DFT results

| formula | space group | method | calculated density [g cm⁻³] | decomposition energy (negative if stable) [meV/atom] | atomisation energy per atom [eV atom⁻¹] | N(E_F) [per eV per atom] | expt. |
|---|---|---|---|---|---|---|---|
| RhSn2 | I4/mcm | DFT-PBE | 9.30 | 16 | 4.40 | 0.42 | RhSn2 (CoGe2 type): density 9.39 g/cm³ (low-temperature form) |
| KCu2Sb4 | Fddd | r2SCAN+rVV10 | 5.42 | 76 | 3.00 | 0.23 | - |